{"compound": "Tl2ScSbTe4", "space_group": "#10", "method": "r²SCAN+rVV10", "heat of formation [eV atom⁻¹]": -0.7}
{"compound": "Sc3CuAl3", "space_group": "#44", "method": "r2SCAN meta-GGA", "heat of formation [eV atom⁻¹]": -0.4}
{"compound": "BaSrN2Cl", "space_group": "#2", "method": "r2SCAN meta-GGA", "heat of formation [eV atom⁻¹]": -1.4}
{"compound": "CoNiCu3", "space_group": "R3m", "method": "SOGGA", "remark": "doubtful: it includes the strain energy of another functional's geometry", "heat of formation [eV atom⁻¹]": 0.1}
{"compound": "Ba3Ga2N4", "space_group": "#52", "method": "r2SCAN meta-GGA", "heat of formation [eV atom⁻¹]": -0.7}
{"compound": "La2Rh4GaSb3", "space_group": "P-4m2", "method": "r2SCAN meta-GGA", "heat of formation [eV atom⁻¹]": -1.0}
{"compound": "thallium tetrathiophosphate", "space_group": "#62", "method": "HSE06 hybrid DFT", "heat of formation [eV atom⁻¹]": -0.5}
{"compound": "LiZnAsO4·H2O", "space_group": "Pna21", "method": "r2SCAN meta-GGA", "heat of formation [eV atom⁻¹]": -1.5}
{"compound": "Pt7Sn", "space_group": "Fm-3m", "method": "r2SCAN meta-GGA", "heat of formation [eV atom⁻¹]": -0.2}
{"compound": "W2Re2TeSSe6", "space_group": "#6", "method": "rev-vdW-DF2", "heat of formation [eV atom⁻¹]": -0.3}
{"compound": "YAcW2N6", "space_group": "#15", "method": "r2SCAN meta-GGA", "heat of formation [eV atom⁻¹]": -1.2}
{"compound": "Ba2Sc12Pd10CuSb12S2", "space_group": "#25", "method": "r2SCAN meta-GGA", "heat of formation [eV atom⁻¹]": -1.2}